Simulation summary

Calculations on CoScSi(001) (No. 129) with RPBE yield a ΔE_ads of undissociated N2 at the RPBE level of -0.31 eV.